Q: What does DFT (PBE) give for cesium lead trichloride (CsPbCl₃) (Amm2)?
A: The volume of the unit cell is 735.0 Å³ and the number of formula units Z is 4.

Q: What does r2SCAN+D3(BJ) give for cubic barium tin oxide (Pm3̄m)?
A: The volume of the unit cell (5 atoms) is 69.91 Å³.

Q: What does PET-OMat-S+D3(BJ) (machine-learned potential) give for CH6N3O4Re (P-1)?
A: The volume of the unit cell (Z = 2) is 307.7 Å³.

Task: estimate the r2SCAN meta-GGA result for TiTa intermetallic (P4/nmm).
Answer: volume of the unit cell (4 atoms) 70.57 Å³

Task: estimate the r2SCAN meta-GGA result for the rubidium manganese telluride RbMnTe₂ (I4̄m2).
Answer: volume of the unit cell (Z = 2) 284.2 Å³ and volume per atom 35.53 Å³

Q: What does DFT (PBEsol) give for Ta6W5Al (Immm)?
A: The volume of the unit cell is 396.7 Å³ and the number of formula units Z is 2.

Task: estimate the r2SCAN meta-GGA result for ruthenium disulphide (RuS₂) (Pnnm).
Answer: volume of the unit cell (Z = 2) 92.24 Å³

Task: estimate the r2SCAN+rVV10 result for Ca₃Tl₃Se₂SCl₃ (Cm).
Answer: volume of the unit cell (24 atoms) 687.8 Å³

Q: What does r2SCAN+U give for LiCo(PO4)(OH) (P-1)?
A: The volume of the unit cell (18 atoms) is 158.9 Å³.

Task: estimate the r2SCAN meta-GGA result for Ga₄SnSb₂Te (I4̄).
Answer: volume of the unit cell (16 atoms) 470.7 Å³

Task: estimate the r2SCAN meta-GGA result for the hafnium manganese phosphide HfMnP (Pnma).
Answer: volume of the unit cell 171.7 Å³, number of atoms in the cell 12 and volume per atom 14.31 Å³

Q: What does DFT (PBEsol) give for ordered In₀.₅Ga₀.₅As (P4/nmm)?
A: The volume of the unit cell (8 atoms) is 169.5 Å³.